## Mo3TcC2 in Pc
r2SCAN meta-GGA results
mass per unit volume: 9.29 g/cm³
E_hull (compound itself excluded from the hull): 43 meV/atom
cohesive energy per atom: 6.47 eV atom⁻¹
total DOS at the Fermi energy: 0.64 per eV per atom

## Cr47C48Sb in P-62m
r2SCAN meta-GGA results
mass per unit volume: 6.56 g/cm³
E_hull (compound itself excluded from the hull): 156 meV/atom
cohesive energy per atom: 5.39 eV atom⁻¹
total DOS at the Fermi energy: 0.32 per eV per atom

## Ba3Rh2In2 in Pbcm
r²SCAN+rVV10 results
mass per unit volume: 6.78 g/cm³
E_hull (compound itself excluded from the hull): 17 meV/atom
cohesive energy per atom: 3.82 eV atom⁻¹
total DOS at the Fermi energy: 0.60 per eV per atom

## K2NiF4-type Ba2RuO4 in I4/mmm
r2SCAN meta-GGA results
mass per unit volume: 6.81 g/cm³
E_hull (compound itself excluded from the hull): -9 meV/atom
cohesive energy per atom: 5.39 eV atom⁻¹
total DOS at the Fermi energy: 0.28 per eV per atom

## Cr2Mo4O9 in P-3
r²SCAN+U results
mass per unit volume: 6.25 g/cm³
E_hull (compound itself excluded from the hull): 6 meV/atom

## YWB4 in P6/mmm
r2SCAN meta-GGA results
mass per unit volume: 8.715 g/cm³
mean nearest-neighbor separation: 2.047 Å
lattice parameter along the a axis: 3.120 Å
c lattice constant: 7.143 Å
mean distance between the tungsten site and the 12 closest atoms: 2.413 Å

## BaPtZn in P63/mmc
r2SCAN meta-GGA results
mass per unit volume: 8.45 g/cm³
E_hull (compound itself excluded from the hull): -40 meV/atom
cohesive energy per atom: 3.79 eV atom⁻¹
total DOS at the Fermi energy: 0.38 per eV per atom

## OF2 (oxygen difluoride) in Aea2
rev-vdW-DF2 results
mass per unit volume: 1.87 g/cm³
E_hull (compound itself excluded from the hull): 116 meV/atom

## melt-quenched amorphous Hf31Zr2.3O66.7
r²SCAN+rVV10 results
remark: a learned potential made the glass
dens.: 9.26 g/cm³

## Cd4Al6O13 in I-43m
r²SCAN+rVV10 results
mass per unit volume: 4.22 g/cm³
E_hull (compound itself excluded from the hull): 75 meV/atom
cohesive energy per atom: 5.40 eV atom⁻¹

## cupromolybdite (Cu3Mo2O9)
r2SCAN meta-GGA results
mass per unit volume: 4.51 g/cm³
E_hull (compound itself excluded from the hull): 10 meV/atom
cohesive energy per atom: 4.98 eV atom⁻¹

## YRh2AlGe in P4/nmm
r2SCAN meta-GGA results
mass per unit volume: 7.479 g/cm³
mean nearest-neighbor separation: 2.598 Å
lattice parameter along the a axis: 4.084 Å
c lattice constant: 10.50 Å
mean distance between the aluminum site and the 4 closest atoms: 2.498 Å

## CoCu3 in Pmmn
DFT (PBEsol) results
remark: not the ground state
mass per unit volume: 9.336 g/cm³
mean nearest-neighbor separation: 2.483 Å
lattice parameter along the a axis: 4.097 Å
b lattice parameter: 5.047 Å
c lattice constant: 4.293 Å
mean distance between the copper site and the 12 closest atoms: 2.504 Å

## CrMn2FeN in P4/mmm
r2SCAN meta-GGA results
mass per unit volume: 6.38 g/cm³

## Os3Ga2Ge3 in P-4n2
r2SCAN meta-GGA results
mass per unit volume: 12.82 g/cm³
E_hull (compound itself excluded from the hull): 38 meV/atom
cohesive energy per atom: 5.30 eV atom⁻¹

## Bi7Cu11Sb5S23 in Pm
r2SCAN meta-GGA results
mass per unit volume: 5.67 g/cm³
E_hull (compound itself excluded from the hull): 51 meV/atom
cohesive energy per atom: 3.34 eV atom⁻¹
total DOS at the Fermi energy: 0.12 per eV per atom

## ZrNb2O in P4/nmm
r2SCAN meta-GGA results
mass per unit volume: 8.00 g/cm³
E_hull (compound itself excluded from the hull): 106 meV/atom
cohesive energy per atom: 6.70 eV atom⁻¹
total DOS at the Fermi energy: 0.86 per eV per atom

## Cs2K4CdP2Te in R-3m
r2SCAN meta-GGA results
mass per unit volume: 2.76 g/cm³
cohesive energy per atom: 2.16 eV atom⁻¹

## ZrTi3Au4Al4 in C2/m
r2SCAN meta-GGA results
mass per unit volume: 9.331 g/cm³
mean nearest-neighbor separation: 2.667 Å
lattice parameter along the a axis: 14.09 Å
b lattice parameter: 4.427 Å
c lattice constant: 7.698 Å
lattice parameter β (conventional cell): 123.1 degrees

## ZrNiHg in Cmcm
r2SCAN meta-GGA results
mass per unit volume: 10.84 g/cm³
E_hull (compound itself excluded from the hull): -8 meV/atom
cohesive energy per atom: 3.98 eV atom⁻¹
total DOS at the Fermi energy: 0.42 per eV per atom

## melt-quenched amorphous Zn19.3Ga13.4Sn9.2O58
r²SCAN+rVV10 results
remark: a learned potential made the glass
dens.: 5.80 g/cm³

## melt-quenched amorphous Ta23.7Hf4.2Al1.8O70.3
r²SCAN+rVV10 results
remark: a learned potential made the glass
dens.: 7.38 g/cm³

## In2GeSe in I-42d
r²SCAN+rVV10 results
mass per unit volume: 5.42 g/cm³
E_hull (compound itself excluded from the hull): 15 meV/atom
cohesive energy per atom: 3.33 eV atom⁻¹

## melt-quenched amorphous GeSeS (atomic ratio Ge:Se:S = 39:53:8)
r²SCAN+rVV10 results
remark: a learned potential made the glass
dens.: 4.26 g/cm³